Simulation summary

Crystal; Symmetry; Case; Functional; Formation energy [eV/atom]; expt.
NaAsS2; P21/c; -; r²SCANh; -0.72; -
Mn2YSi; R3m; -; r2SCAN meta-GGA; -0.40; -
Pb6SSe3Te2; Pmm2; -; SOGGA; -0.43; -
ordered ScAs0.5P0.5; P6_3/mmc; -; r2SCAN meta-GGA; -1.60; -
C2N2S; Cmce; -; r²SCAN+D3(BJ); 0.59; -
GaZn4Mg; F-43m; -; r2SCAN meta-GGA; 0.00; -
Au2BeSiS4; I-4; -; DFT (PBEsol); -0.42; -
ordered Sn0.5Si0.5PbO4; Cmmm; -; r2SCAN meta-GGA; -1.55; -
palladium monosilicide; P4/nmm; -; r2SCAN meta-GGA; -0.45; PdSi (Pnma): formation enthalpy = -54 kJ/mol
BaRhF5; P21/c; no spin; r2SCAN meta-GGA; -2.90; -
CoY3Si3I; R3m; -; r2SCAN meta-GGA; -0.79; -
Zn4SnTe5; Imm2; -; DFT (PBEsol); -0.28; -